Task: estimate the SOGGA result for In2Ga3P4Sb (space group R3m, rhombohedral).
Answer: volume of the unit cell (hexagonal axes) 707.6 Å³ and number of atoms in the cell 30

Q: What does r2SCAN give for FePt15Se16 (space group Fmm2)?
A: The volume of the unit cell (128 atoms) is 2762 Å³.

Q: What does BLYP give for HfS (space group I41md, tetragonal)?
A: The volume of the unit cell (8 atoms) is 144.6 Å³.

Q: What does PET-OMAD-S (machine-learned potential) give for alpha-cristobalite GeO2?
A: The volume of the unit cell is 177.8 Å³ and the number of formula units Z is 4.

Q: What does r2SCAN give for Ta2MoN5 (space group P-1, triclinic)?
A: The volume of the unit cell (Z = 6) is 592.8 Å³.

Q: What does r2SCAN+rVV10 give for TlBiTeSe (space group R-3m)?
A: The volume of the unit cell (hexagonal axes, Z = 6) is 768.2 Å³.

Q: What does MACE-MPA-0 (machine-learned potential) give for Y2Au2Te (space group P-6m2, hexagonal)?
A: The volume of the unit cell (5 atoms) is 135.1 Å³.

Q: What does PBEsol give for Ca5Ir3S12 (space group P-62m, hexagonal)?
A: The volume of the unit cell (20 atoms) is 389.6 Å³.

Task: estimate the r2SCAN result for ThMnCo4 (space group Cmmm).
Answer: volume of the unit cell 180.1 Å³ and number of formula units Z 2

Task: estimate the HSE06 result for Ir2PtCu2Al3 (space group Cmm2, orthorhombic).
Answer: volume of the unit cell (16 atoms) 217.4 Å³

Task: estimate the SevenNet-0 (machine-learned potential) result for Mg2CdSnTe4 (space group P2/m, monoclinic).
Answer: volume of the unit cell 231.7 Å³ and number of formula units Z 1

Q: What does PBEsol give for Ca2Ir3As4 (space group P4mm, tetragonal)?
A: The volume of the unit cell (9 atoms) is 167.9 Å³.

Task: estimate the r2SCAN+rVV10 result for K2PdBi2 (space group Cmcm, orthorhombic).
Answer: volume of the unit cell (Z = 4) 666.8 Å³

Task: estimate the PET-OMat-S (machine-learned potential) result for Co4NiCu (space group P-6, hexagonal).
Answer: volume of the unit cell 65.80 Å³, number of formula units Z 1 and volume per atom 10.97 Å³

Q: What does MS-PBEl give for Ti2WAl5 (space group Pmmm, orthorhombic)?
A: The volume of the unit cell is 125.6 Å³, the number of atoms in the cell is 8 and the volume per atom is 15.70 Å³.

Q: What does r2SCAN give for HfCu5Al7 (space group Imm2, orthorhombic)?
A: The volume of the unit cell (26 atoms) is 365.3 Å³.

Q: What does rev-vdW-DF2 give for PbTiBr6 (space group P312, trigonal)?
A: The volume of the unit cell is 262.1 Å³ and the number of formula units Z is 1.

Task: estimate the optPBE-vdW result for Ga2GeTe (space group I-42d).
Answer: volume of the unit cell (Z = 4) 449.1 Å³

Task: estimate the PBEsol result for Au3Ag2 (space group P4/mmm, tetragonal).
Answer: volume of the unit cell 169.2 Å³ and number of formula units Z 2

Q: What does PBEsol give for InSnSb (space group Cm, monoclinic)?
A: The volume of the unit cell is 323.8 Å³ and the number of formula units Z is 4.

Task: estimate the r2SCAN result for RhIr2Te6 (space group C2/m).
Answer: volume of the unit cell (18 atoms) 436.5 Å³

Q: What does HSEsol give for CsBiCl6 (space group F-43m, cubic)?
A: The volume of the unit cell (Z = 4) is 1144 Å³.

Task: estimate the LDA result for SnSeS (space group P2/m, monoclinic).
Answer: volume of the unit cell 138.6 Å³ and number of atoms in the cell 6

Task: estimate the MACE-MPA-0 (machine-learned potential) result for CdZnSeTe (space group R3m, rhombohedral).
Answer: volume of the unit cell (hexagonal axes) 360.5 Å³ and number of formula units Z 3

Q: What does r2SCAN give for Na2HgSnS4 (space group P-1)?
A: The volume of the unit cell (Z = 1) is 176.4 Å³.

Task: estimate the r2SCAN result for K2Na2SeTe (space group P4mm, tetragonal).
Answer: volume of the unit cell 191.0 Å³ and number of atoms in the cell 6

Task: estimate the WC result for CaMg2N2 (space group P-3m1, trigonal).
Answer: volume of the unit cell (Z = 1) 66.09 Å³

Task: estimate the PBEsol result for RbNa2Sc3Te6 (space group Cm).
Answer: volume of the unit cell 724.5 Å³ and number of formula units Z 2

Task: estimate the BLYP result for Mg6LaHf (space group P4/mmm).
Answer: volume of the unit cell 196.4 Å³ and number of formula units Z 1

Q: What does r2SCAN give for Y3BiTe2 (space group C2/m)?
A: The volume of the unit cell is 360.9 Å³ and the number of atoms in the cell is 12.

Task: estimate the PBE result for BeCdZn6S8 (space group P-42m, tetragonal).
Answer: volume of the unit cell 320.4 Å³ and number of formula units Z 1

Task: estimate the r2SCAN result for RbCu3Al4O8 (space group R-3m, rhombohedral).
Answer: volume of the unit cell (hexagonal axes) 503.0 Å³ and number of atoms in the cell 48